DFT results

Crystal & Space group & Functional & Result \\
\hline
CsNaCoI4 & P21/m & r²SCAN+U+rVV10 & electron occupation of the 5p subshell per cesium atom 6.0; occupied Cs 5p band center relative to the valence band maximum -7.50 eV; electron occupation of the 3d subshell per cobalt atom 7.4; occupied Co 3d band center relative to the valence band maximum -3.59 eV; electron occupation of the 5p subshell per iodine atom 5.6; occupied I 5p band center relative to the valence band maximum -1.28 eV \\
film of tetragonal HfO$_2$(001) on tetragonal K$_2$HgO$_2$(001) & - & r²SCAN+rVV10 & interfacial work of separation 0.23 J/m²; closest atomic contact across the interface 2.86 Å; interface dipole 0.59 eV \\